Calculated properties

Within r²SCAN, Bi2MnSnS6 (C2/m, no. 12) is found to have a cell volume (140 atoms) of 3352 Å³. Within PET-MAD-S 1.6+D3(BJ) (machine-learned potential), SnCl4 (P2/c, no. 13) is found to have a unit-cell volume (10 atoms) of 265.8 Å³. Within r²SCAN, cubic MoC (Fm-3m, no. 225) is found to have a unit cell volume (Z = 4) of 83.14 Å³. Within PET-OMAD-S (machine-learned potential), B2 CuSc (Pm-3m, no. 221) is found to have a cell volume (Z = 1) of 33.06 Å³. Within PET-OMAD-S (machine-learned potential), RuAg (R-3m, no. 166) is found to have a conventional cell volume (hexagonal axes) of 89.01 Å³ and a number of formula units Z of 3. TeO2 (Pnma, no. 62) was studied in r2SCAN+D4, where its unit cell volume equals 172.3 Å³ and its number of formula units Z equals 4. B1 NaBr was studied in r2SCAN+D4, where its unit-cell volume equals 206.1 Å³, its number of atoms in the cell equals 8 and its volume per atom equals 25.76 Å³. H2AsPZrO6 (P3m1, no. 156) was studied in DFT-LDA, where its volume of the unit cell equals 136.4 Å³ and its number of formula units Z equals 1.